Calculated properties

Within Boltzmann equation in PET-MAD, on a structure that the potential relaxed and DFT didn't, Mo2SnTiCs2As2O16 (space group P-1) (temperature: 300) is found to have a mean phonon thermal conductivity κ_ph at room temperature from the Peierls-Boltzmann equation with a learned interatomic potential of 0.77 W/m-K, a lattice contribution to the thermal conductivity at room temperature, maximum over all directions (Boltzmann transport, machine-learnt potential) of 1.00 W/m-K, a Boltzmann-transport lattice thermal conductivity κ_l along the poorest-conducting direction at room temperature from a machine-learned force field of 0.38 W/m-K, a lattice thermal conductivity anisotropy ratio κ_max/κ_min at room temperature (BTE, machine-learned potential) of 2.63, a mean lattice contribution to the thermal conductivity at room temperature with all elements monoisotopic (Boltzmann equation, machine-learnt potential) of 0.78 W/m-K and a mode-averaged relative phonon linewidth ⟨Γ/ω⟩ (MLFF + BTE, 300 K) of 6.42 %. Within Boltzmann equation in PET-MAD, on a structure that the potential relaxed and DFT didn't, Sn2Ru4TaY (space group P4/mmm) (temperature: 300) (remark: without scattering by electrons) is found to have a mean phonon thermal conductivity κ_ph at room temperature from the Peierls-Boltzmann equation with a learned interatomic potential of 13.66 W/m-K, a lattice contribution to the thermal conductivity at room temperature, maximum over all directions (Boltzmann transport, machine-learnt potential) of 15.43 W/m-K, a Boltzmann-transport lattice thermal conductivity κ_l along the poorest-conducting direction at room temperature from a machine-learned force field of 10.11 W/m-K, a lattice thermal conductivity anisotropy ratio κ_max/κ_min at room temperature (BTE, machine-learned potential) of 1.53, a mean lattice contribution to the thermal conductivity at room temperature with all elements monoisotopic (Boltzmann equation, machine-learnt potential) of 15.40 W/m-K and a lattice thermal conductivity κ_a at room temperature (Boltzmann transport, ML potential) of 15.43 W/m-K. GaSr7Ba4Sb9 (space group Iba2) (temperature: 300) was studied in Boltzmann equation in PET-MAD, on a structure that the potential relaxed and DFT didn't, where its mean phonon thermal conductivity κ_ph at room temperature from the Peierls-Boltzmann equation with a learned interatomic potential equals 0.36 W/m-K, its lattice contribution to the thermal conductivity at room temperature, maximum over all directions (Boltzmann transport, machine-learnt potential) equals 0.38 W/m-K, its Boltzmann-transport lattice thermal conductivity κ_l along the poorest-conducting direction at room temperature from a machine-learned force field equals 0.32 W/m-K, its lattice thermal conductivity anisotropy ratio κ_max/κ_min at room temperature (BTE, machine-learned potential) equals 1.20, its mean lattice contribution to the thermal conductivity at room temperature with all elements monoisotopic (Boltzmann equation, machine-learnt potential) equals 0.36 W/m-K and its mode-averaged relative phonon linewidth ⟨Γ/ω⟩ (MLFF + BTE, 300 K) equals 4.24 %. Within Boltzmann equation in PET-MAD, on a structure that the potential relaxed and DFT didn't, Pd3MgO6 (space group Cmmm) (temperature: 300) is found to have a mean phonon thermal conductivity κ_ph at room temperature from the Peierls-Boltzmann equation with a learned interatomic potential of 18.31 W/m-K, a lattice contribution to the thermal conductivity at room temperature, maximum over all directions (Boltzmann transport, machine-learnt potential) of 23.28 W/m-K, a Boltzmann-transport lattice thermal conductivity κ_l along the poorest-conducting direction at room temperature from a machine-learned force field of 12.90 W/m-K, a lattice thermal conductivity anisotropy ratio κ_max/κ_min at room temperature (BTE, machine-learned potential) of 1.80, a mean lattice contribution to the thermal conductivity at room temperature with all elements monoisotopic (Boltzmann equation, machine-learnt potential) of 18.86 W/m-K and a mode-averaged relative phonon linewidth ⟨Γ/ω⟩ (MLFF + BTE, 300 K) of 1.87 %.